compound	symmetry	system	theory	total magnetic moment difference (cell with one vacancy minus perfect cell) [Bohr magnetons]
LaMnSb2	P4/nmm, No. 129	neutral vacancy on the Mn sublattice (V_Mn)	r²SCAN	3.48
Mg3Be12Sc2N12	P-31m	neutral N vacancy	r²SCAN	0.00